Task: estimate the DFT (r2SCAN) result for the Sc-Ag-Al compound Sc2AgAl2 (#12).
Answer: unscreened free-carrier plasma energy ħω_p 2.84 eV, minimum unscreened plasma energy over polarizations 2.52 eV, lowest bulk plasmon energy 13.19 eV, Q_LSP (−ε′/ε″) at 633 nm 0.38, solar absorptance of an opaque sample 42 % and T_vis of a 10 nm film 37 %

Task: estimate the r2SCAN+rVV10 result for KTlCuBr4 (potassium thallium copper bromide) (#11).
Answer: formation energy -0.99 eV/atom

Q: What does DFT (r2SCAN) give for BaO2 (barium oxide) (#15)?
A: The high-frequency edge of the phonon DOS is 942 cm-1, the DOS-weighted average phonon frequency ωav is 253 cm-1, the Debye temperature from the first moment of the phonon density of states is 486 K, the largest frequency gap in the phonon band structure is 566 cm-1, the zero-point energy (ZPE) is 47.1 meV atom⁻¹ and the cv at 298 K is 0.380 kJ/(kg K).

Q: What does HSE06 with spin–orbit coupling give for electrons in CaSnV2O8 (C2/m)?
A: The Seebeck coefficient S at T = 900 K and doping concentration 1e+18 cm⁻³ is -796 μV K⁻¹, the Seebeck coefficient S at T = 900 K and doping concentration 1e+19 cm⁻³ is -598 μV K⁻¹, the Seebeck coefficient S at T = 900 K and doping concentration 1e+20 cm⁻³ is -399 μV K⁻¹ and the Seebeck coefficient S at T = 900 K and doping concentration 1e+21 cm⁻³ is -199 μV K⁻¹.

Task: estimate the DFT (r2SCAN) result for La2Au4AlSi3 (lanthanum gold aluminum silicide) (#115).
Answer: N(EF) including spin-orbit coupling 0.32 per eV per atom

Q: What does DFT (r2SCAN) give for Lu3Ni2Ge3 (lutetium nickel germanide) (#63)?
A: The V/N is 17.8 Å^3/atom.

Q: What does DFT (r2SCAN) give for SrPd3O6 (Cmmm)?
A: The magnetization M is 0.00 Bohr magnetons per atom.

Task: estimate the r2SCAN+rVV10 result for CrSbS3 (#62).
Answer: single-crystal elastic constant C11 66.4 GPa, single-crystal elastic constant C12 37.2 GPa, single-crystal elastic constant C13 28.5 GPa, single-crystal elastic constant C22 137 GPa, single-crystal elastic constant C23 26.0 GPa and single-crystal elastic constant C33 74.9 GPa